DFT results

With r2SCAN+U, we obtain for monoclinic Tl2AgNpCl8 (space group P2/m) a net magnetic moment of 0.0 μB per atom.